GdSr₃Sb₃ (No. 9); r²SCAN+rVV10; main component V_zz of the EFG tensor at Gd -3.62 ×10²¹ V/m²; η of the EFG at Gd 0.42; Gd NQCC (absolute value) 111 MHz; frequency of the uppermost Gd NQR line 57.2 MHz
In₆Au₄Sr (No. 121); r2SCAN; N(E_F) 0.42 per eV per atom
AuPt₄Ni (No. 123); r2SCAN; B_0 235 GPa
SbO2 (Pnna), electrons; r²SCAN with spin–orbit coupling; thermoelectric power (TEP) at 600 K with doping of 1e+18 per cubic centimetre -609 μV K⁻¹; thermoelectric power (TEP) at 600 K with doping of 1e+19 per cubic centimetre -411 μV K⁻¹; thermoelectric power (TEP) at 600 K with doping of 1e+20 per cubic centimetre -218 μV K⁻¹; thermoelectric power (TEP) at 600 K with doping of 1e+21 per cubic centimetre -65 μV K⁻¹
Cd4S3Te (Cm); PBEsol; V/N 26.9 Å^3/atom
Cr2MoO8 (Cm); r²SCAN+U+rVV10 shifted to the HSE06 gap; refractive index at 589 nm at 13° to the c axis 2.36; n_b(589 nm) 2.57; refractive index at 589 nm in a direction 11° from the a axis 2.64
Cu₂Bi₂O₂TeSe (No. 99); r²SCAN with spin–orbit coupling (remark: The undoped crystal's own electrons and holes change the coefficient by 10 μV/K or more up to 10²⁰ per cm³ at 300 K, up to 10²⁰ at 600 K and up to 10²¹ at 900 K, and the second set's often at heavier doping and lower temperature too. Those values, of which some even have their sign reversed, hang on the gap, and on giving electrons and holes the same relaxation time. r2SCAN can close a real gap. HSE06 gives these bands a gap of 0.24 eV); intrinsic conductivity normalised by the relaxation time τ at 300 K 2.7 ×10¹⁸ per Ω m s; intrinsic conductivity normalised by the relaxation time τ at 600 K 7.7 ×10¹⁸ per Ω m s; intrinsic conductivity normalised by the relaxation time τ at 900 K 14 ×10¹⁸ per Ω m s
Sc₂Te₃ (No. 15); PBEsol; B_0 41 GPa
Cs₃In₃P₄O₁₆ (No. 15); r2SCAN; E_hull 0.0 meV/atom; atomization energy per atom 4.97 eV atom⁻¹; density 4.48 g/cm³
YSiF (No. 129); r2SCAN; net magnetization 0.00 μB per atom
Ga₄MgO₇ (No. 15); HSE06; computed electronic band gap 4.51 eV
Tl₄SeIF (No. 11); r²SCAN+rVV10; mean net atomic charge of Tl from Bader analysis 0.58 e; mean net atomic charge of Se from Bader analysis -0.93 e; mean net atomic charge of I from Bader analysis -0.61 e; mean net atomic charge of F from Bader analysis -0.79 e
Sn₃PtBa (No. 107); r2SCAN; color coordinate L* 79; CIELAB a* (+ red, − green) -1; b* 1; CIELAB chroma C* 1
Mo₄BiLu₇O₂₄ (No. 3); r²SCAN+U; V/N 12.1 Å^3/atom
SiCl₃At (No. 31); HSE06+D3; CBM effective mass 0.74 m0
InP (110) contacted by Ir; r²SCAN with HSE06 band edges (remark: this method failed a lab check: a barrier's change between two contacts on one III–V crystal; this method failed a lab check: a barrier's change between two nitrides or other such compounds on Si or Ge); Schottky barrier height for electrons 0.11 eV; Schottky barrier height for holes 1.22 eV
Ru(0001) on PbO(001) (litharge structure); r²SCAN+rVV10; equilibrium interfacial distance d_0 2.59 Å
Y2Fe15Co2 (R-3m); r²SCAN with spin–orbit coupling; μ_orb of Co (spins ∥ c) 0.080 μ_B; m_L(Co) with spins along the a direction 0.080 μ_B
Ho3Tm5N8 (R-3m); r2SCAN (remark: 4f levels left out); E_hull 4 meV/atom; density 10.84 g/cm³
Fe₂BP₃O₁₂ (No. 176); revTPSS; spin moment per Fe atom 3.83 μ_B
CuNa₂F₄ (No. 14); r2SCAN; net magnetization 0.14 μB per atom
Nb₂CS₂/single-layer InSe; r²SCAN+rVV10; unrelaxed work of adhesion 0.257 J m-2; monolayer–substrate separation 3.31 Å; contact work function 5.88 eV; E_vac(with sheet) − E_vac(without sheet) -0.243 eV
C₃H₄KN₃OS₃ (No. 2); r²SCAN+rVV10; elastic constant C24 -5.0 GPa; elastic constant C25 1.7 GPa; elastic constant C26 -3.4 GPa; elastic constant C34 3.4 GPa; elastic constant C35 -12.4 GPa; elastic constant C36 -3.1 GPa
Rh₂Ca₂Sb (No. 15); r2SCAN; N(E_F) 0.25 per eV per atom